First-principles data

compound	symmetry	case	functional	maximum power factor divided by relaxation time at 300 K [×10¹⁰ W/(m K² s)]	maximum power factor divided by relaxation time at 600 K [×10¹⁰ W/(m K² s)]	maximum power factor divided by relaxation time at 900 K [×10¹⁰ W/(m K² s)]
BiNbO4	I41/a	valence-band holes	r2SCAN + spin-orbit coupling	19	39	57
BaZnPF	P4/nmm	CB electrons	HSE06 + spin-orbit coupling	4.2	10	16